crystal	space group	system	functional	remark	result
CdNa2Te2	Ibam	-	r2SCAN+rVV10	-	ΔH_f -0.9 eV/atom
LiEuP3O9	P-1	-	DFT-r2SCAN	-	saturation magnetization 0.47 T
NiPtAu	I4mm	-	DFT-r2SCAN	-	N(E_F) 0.77 per eV per atom
Zr0.49Hf0.28Ta0.23O2.115 glass	-	-	r2SCAN+rVV10	a learned potential made the glass	electronic dielectric constant 4.67; static dielectric constant ε_0 22.6
Nb3Ta4	P6/mmm	(0001) biaxial strain, ε = -1.2%	DFT-r2SCAN	without LO-TO splitting	highest-frequency Γ mode without LO–TO splitting 335 1/cm
Ti2FePdBi2	I-42d	-	DFT-r2SCAN	-	VB effective density of states at room temperature 9.9e+19 cm⁻³; splitting between the top valence band and the next same-spin band 0.00 eV; E_VBM − E_VBM(opposite spin) 0.06 eV
Sb2ScAlO6	R3m	-	DFT (LDA)	-	directionally averaged hole effective mass (harmonic mean) 1.529 mₑ; Voigt–Reuss–Hill shear modulus 45.16 GPa; E_Hill 119.2 GPa; elastic constant C11 224.6 GPa; elastic constant C12 100.8 GPa; elastic constant C13 46.29 GPa
AuSrF6	C2/m	-	DFT-r2SCAN	-	energy above hull (E_hull) 39 meV per atom; cohesive energy per atom 3.57 eV/atom; crystal density 5.81 g/cc; DFT+SOC formation energy -2.286 eV/atom